Calculations on ordered ScSn0.5Ge0.5 in Imma, #74 with r2SCAN yield a net magnetization of 0.00 μ_B/atom.
Calculations on perovskite GdTiO3 with r2SCAN+U yield a gravimetric heat capacity (T = 300 K) of 0.401 J/g·K.